DFT results

r2SCAN meta-GGA predicts that the (001) surface of MgNiGeO4 (Imma) has a H2O adsorption energy (ΔE_ads) at a cationic metal or metalloid center of -1.33 eV, a CO adsorption energy (ΔE_ads) at a cationic metal or metalloid center of -0.82 eV and a relative energy of adsorption ΔE_ad(CO) − ΔE_ad(H2O) at a surface metal or metalloid ion of 0.51 eV.